Calculated properties

- film of hexagonal Ti3Al (10-10) on tetragonal TiAl3 (101): r2SCAN+rVV10 ideal work of separation 3.89 J m-2, d_min (film–substrate) 2.56 Å, contact potential difference (CPD) -0.90 eV
- Ru (0001) coating on scheelite-structured CaWO4 (112): r2SCAN+rVV10 (remark: this method failed a lab check: a work of adhesion's change between two substrates) ideal work of separation 0.96 J m-2, work of adhesion (capped at twice the metal surface energy) 0.96 J m-2, equilibrium wetting angle θ_eq 135 deg
- film of cubic BaS (100) on orthorhombic Ca3GeO (121), coincidence cell 3: r2SCAN+rVV10 ideal work of separation 0.601 J m-2, d_min (film–substrate) 2.82 Å, interface dipole (ID) -0.327 eV
- film of hexagonal AuSn (10-11) on cubic HfO2 (111): r2SCAN+rVV10 (remark: this method failed a lab check: work of separation) ideal work of separation 0.58 J m-2
- film of orthorhombic Ba2ZnAs2 (110) on GaSe (0001) (P-6m2): r2SCAN+rVV10 ideal work of separation 0.31 J m-2, d_min (film–substrate) 3.35 Å, interface dipole (ID) -1.40 eV
- Fm-3m ScSe(100) on P-6m2 WC(10-10): r2SCAN+rVV10 ideal work of separation 2.64 J m-2, d_min (film–substrate) 2.13 Å, contact potential difference (CPD) -2.41 eV
- film of cubic LiAlSi (100) on cubic SrO (100): r2SCAN+rVV10 ideal work of separation 1.35 J m-2, d_min (film–substrate) 1.86 Å, interface dipole (ID) 2.76 eV
- Pd(001) on ZrO2(210) (polar orthorhombic hafnia structure): r2SCAN+rVV10 (remark: this method failed a lab check: a work of adhesion's change between two substrates) ideal work of separation 1.45 J m-2, work of adhesion (capped at twice the metal surface energy) 1.45 J m-2, equilibrium wetting angle θ_eq 108 deg
- film of orthorhombic YGe3 (010) on tetragonal In (101): r2SCAN+rVV10 ideal work of separation 1.65 J m-2, d_min (film–substrate) 3.11 Å, contact potential difference (CPD) -1.30 eV
- film of monoclinic GdNbO4 (110) on orthorhombic P (010): r2SCAN+rVV10 ideal work of separation 0.539 J m-2, d_min (film–substrate) 2.69 Å, interface dipole (ID) -0.229 eV
- film of cubic Cu (111) on W (110) (Im-3m), coincidence cell 3: r2SCAN+rVV10 ideal work of separation 4.16 J m-2, d_min (film–substrate) 2.48 Å, contact potential difference (CPD) -0.262 eV
- Fm-3m Pt(100) on F-43m GaN(100), fit 2: r2SCAN+rVV10 (remark: this method failed a lab check: work of separation) ideal work of separation 4.47 J m-2
- Rh (001) coating on wolframite-structured ZnWO4 (010): r2SCAN+rVV10 (remark: this method failed a lab check: a work of adhesion's change between two substrates) ideal work of separation 1.25 J m-2, work of adhesion (capped at twice the metal surface energy) 1.25 J m-2, equilibrium wetting angle θ_eq 126 deg
- Cd (0001) coating on scheelite-structured CaMoO4 (001): r2SCAN+rVV10 (remark: this method failed a lab check: a work of adhesion's change between two substrates) ideal work of separation 0.39 J m-2, work of adhesion (capped at twice the metal surface energy) 0.39 J m-2, equilibrium wetting angle θ_eq 99 deg
- film of cubic Ge (111) on trigonal BaMg2Sb2 (0001): r2SCAN+rVV10 ideal work of separation 1.07 J m-2, d_min (film–substrate) 2.69 Å, interface dipole (ID) 0.933 eV
- film of cubic Ge (100) on hexagonal CuScO2 (11-20): r2SCAN+rVV10 ideal work of separation 1.01 J m-2, d_min (film–substrate) 1.92 Å, interface dipole (ID) 1.33 eV
- film of HfO2 (001) (Pbca) on rhombohedral AlF3 (01-12): r2SCAN+rVV10 ideal work of separation 1.88 J m-2, d_min (film–substrate) 1.82 Å, interface dipole (ID) -1.37 eV
- film of tetragonal TaRu (101) on TiSi2 (111) (Fddd): r2SCAN+rVV10 ideal work of separation 3.83 J m-2, d_min (film–substrate) 2.29 Å, contact potential difference (CPD) 0.09 eV
- film of cubic CdSe (110) on trigonal Te (10-10), coincidence cell 2: r2SCAN+rVV10 ideal work of separation 0.220 J m-2, d_min (film–substrate) 3.23 Å, interface dipole (ID) 0.205 eV
- Pm-3m YMg(110) on Pm-3m YbHg(110): r2SCAN+rVV10 ideal work of separation 2.25 J m-2, d_min (film–substrate) 3.09 Å, contact potential difference (CPD) 0.46 eV
- Ag (111) coating on fluorite-structured CaF2 (111): r2SCAN+rVV10 (remark: this method failed a lab check: a work of adhesion's change between two substrates) ideal work of separation 0.40 J m-2, work of adhesion (capped at twice the metal surface energy) 0.40 J m-2, equilibrium wetting angle θ_eq 132 deg
- P-3m1 Pr2O2Se(01-11) on I4/mmm Sr2TiO4(001): r2SCAN+rVV10 ideal work of separation 1.02 J m-2, d_min (film–substrate) 2.42 Å, interface dipole (ID) 1.59 eV
- film of cubic Cs (100) on cubic Li (100): r2SCAN+rVV10 ideal work of separation 0.306 J m-2, d_min (film–substrate) 3.58 Å, contact potential difference (CPD) -1.00 eV
- film of cubic ZrIr3 (110) on cubic YMg (110): r2SCAN+rVV10 ideal work of separation 4.81 J m-2, d_min (film–substrate) 2.65 Å, contact potential difference (CPD) 1.04 eV